DFT results

Within r2SCAN+rVV10 with HSE06 band edges, Cmc21 SrBi2Ta2O9(100) on I4/mmm Sr3Ti2O7(001) is found to have a valence offset (film less substrate) of -0.609 eV and a conduction offset (film less substrate) of -0.326 eV.
Within r2SCAN+rVV10 with HSE06 band edges, rhombohedral RbLaS2(10-14) covered by orthorhombic LiB3O5(100) is found to have a valence offset (film less substrate) of -2.89 eV and a conduction offset (film less substrate) of 2.10 eV.
rhombohedral Bi2GeTe4(0001) covered by monoclinic Bi2Ti4O11(100) was studied in r2SCAN+rVV10 with HSE06 band edges, where its valence offset (film less substrate) equals -1.68 eV and its conduction offset (film less substrate) equals 1.53 eV.
Within r2SCAN+rVV10 with HSE06 band edges, trigonal Se(10-10) covered by triclinic HfZrO4(101) [baddeleyite (-101)] is found to have a valence offset (film less substrate) of -2.01 eV and a conduction offset (film less substrate) of 1.78 eV.
tetragonal PrOI(001) covered by hexagonal YCuO2(11-20) was studied in r2SCAN+rVV10 with HSE06 band edges (remark: 4f levels left out), where its valence offset (film less substrate) equals 2.31 eV and its conduction offset (film less substrate) equals 1.92 eV.
monoclinic Lu2Si2O7(110) covered by cubic RbF(100) was studied in r2SCAN+rVV10 with HSE06 band edges, where its valence offset (film less substrate) equals -1.84 eV and its conduction offset (film less substrate) equals -0.82 eV.
Within r2SCAN+rVV10 with HSE06 band edges, hexagonal WS2(0001) covered by monoclinic TiS3(001) is found to have a valence offset (film less substrate) of -0.37 eV and a conduction offset (film less substrate) of -0.79 eV.
Within r2SCAN+rVV10 with HSE06 band edges, Cc Ga2Se3(010) on R3m BaTiO3(11-20) is found to have a valence offset (film less substrate) of 2.55 eV and a conduction offset (film less substrate) of 0.94 eV.
Within r2SCAN+rVV10 with HSE06 band edges, C2/c MgGeO3(110) on R-3m RbLaS2(10-11) is found to have a valence offset (film less substrate) of -2.04 eV and a conduction offset (film less substrate) of -0.88 eV.
cubic GaAs(110) covered by tetragonal InGaAs2(100) [zincblende (110)] was studied in HSE (remark: not checked against measurements), where its valence offset (film less substrate) equals 0.16 eV and its conduction offset (film less substrate) equals -0.59 eV.
tetragonal Cu2CdGeTe4(110) covered by hexagonal WSe2(0001) was studied in r2SCAN+rVV10 with HSE06 band edges, where its valence offset (film less substrate) equals -0.53 eV and its conduction offset (film less substrate) equals 0.36 eV.
Within r2SCAN+rVV10 with HSE06 band edges, tetragonal ZnP2(001) covered by tetragonal ZnGa2Se4(100) is found to have a valence offset (film less substrate) of -0.80 eV and a conduction offset (film less substrate) of -0.50 eV.